{"compound": "trigonal S3 Sn1 Tl1 Y1", "space_group": "P3m1, #156", "method": "DFT-r2SCAN", "total spin moment [μB/formula unit]": 0.00}
{"compound": "monoclinic Cu1 La2 O4", "space_group": "P21/c, #14", "method": "r²SCAN+U", "total spin moment [μB/formula unit]": 0.00}
{"compound": "monoclinic Mo3 Si4 U2", "space_group": "P21/c, #14", "method": "DFT-r2SCAN", "total spin moment [μB/formula unit]": 4.21}
{"compound": "trigonal Br2 Mn1", "space_group": "P-3m1, #164", "method": "r²SCAN+rVV10", "remark": "in its own antiferromagnetic order", "total spin moment [μB/formula unit]": 0.00}
{"compound": "beta-TaON", "method": "r²SCAN+D4", "total spin moment [μB/formula unit]": 0.00}
{"compound": "ReMo2Mn", "space_group": "F-43m", "method": "MS2", "remark": "not the ground state", "total spin moment [μB/formula unit]": 2.19}
{"compound": "trigonal Cl6 Eu2 Sr1", "space_group": "P-3m1, #164", "method": "DFT-r2SCAN", "remark": "the magnetic order is undecided", "total spin moment [μB/formula unit]": 14.00}
{"compound": "rhombohedral Fe1 Sb1 Se3", "space_group": "R3c, #161", "method": "LDA+U", "total spin moment [μB/formula unit]": 0.00}
{"compound": "orthorhombic Ni1 Pt5", "space_group": "Amm2, #38", "method": "DFT-r2SCAN", "remark": "another spin order may be lower", "total spin moment [μB/formula unit]": 2.93}
{"compound": "orthorhombic F1 O1 V1", "space_group": "Pna21, #33", "method": "r²SCANh", "total spin moment [μB/formula unit]": 2.00}
{"compound": "hexagonal Fe6 Sn6 Ti1", "space_group": "P6/mmm, #191", "method": "DFT-r2SCAN", "total spin moment [μB/formula unit]": 0.00}
{"compound": "alpha-BiFeO3", "method": "PW91", "total spin moment [μB/formula unit]": 0.00}
{"compound": "Sc3TiN4", "space_group": "Pm-3m", "method": "DFT-r2SCAN", "total spin moment [μB/formula unit]": 0.00}
{"compound": "triclinic Mn1 O11 P4", "space_group": "P-1, #2", "method": "r²SCAN+U", "remark": "the magnetic order is undecided", "total spin moment [μB/formula unit]": 0.00}
{"compound": "orthorhombic Hf1 Nb2 Sb2 Ti3", "space_group": "Pmm2, #25", "method": "DFT-PBEsol", "total spin moment [μB/formula unit]": 0.00}
{"compound": "monoclinic La2 Sn1 Zn1", "space_group": "P21/m, #11", "method": "DFT-r2SCAN", "total spin moment [μB/formula unit]": 0.00}